{"compound": "orthorhombic Ta6VMo5", "space_group": "No. 71", "method": "r2SCAN", "C11 [GPa]": 329, "C12 [GPa]": 152, "C13 [GPa]": 194, "C22 [GPa]": 384, "C23 [GPa]": 148, "C33 [GPa]": 338}
{"compound": "triclinic NaCa2Si3O8(OH)", "space_group": "No. 2", "system": "vacancy on the H sublattice", "method": "HSE06", "(0/+) thermodynamic transition level above the valence band edge [eV]": 0.77, "(0/+) thermodynamic transition level below the conduction band edge [eV]": 5.99, "(−/0) thermodynamic transition level above the valence band edge [eV]": 1.67, "(−/0) thermodynamic transition level below the conduction band edge [eV]": 5.09}